1. O<sub>8</sub>Ra<sub>2</sub>Si<sub>2</sub>V (P4bm): r2SCAN+U E<sub>form</sub> -3.12 eV per atom
2. CoFe (R-3m): DFT (LDA) (remark: doubtful: it includes the strain energy of another functional's geometry) E<sub>form</sub> 0.10 eV per atom